Simulation summary

## AuCs3Po (space group P63/m)
r2SCAN+rVV10 results
states at Fermi level with spin-orbit coupling: 0.19 per eV per atom